Computed values

Within r²SCAN, YScNiZn [F4̄3m] is found to have an ε″ (interband, 0.5 eV) of 111, an ε″ (interband, 0.75 eV) of 32, an ε″ (interband, 1 eV) of 13, an ε″ (interband, 1.25 eV) of 7.3, an ε″ (interband, 1.5 eV) of 6.6 and an ε″ (interband, 2 eV) of 9.6.

Within r2SCAN+rVV10, SnS monolayer on a RuAl(110) electrode is found to have a rigid work of separation of 1.58 J/m^2, a sheet-to-surface distance of 2.46 angstrom, a contact work function of 4.80 eV and a sheet-induced vacuum level shift of -0.694 eV.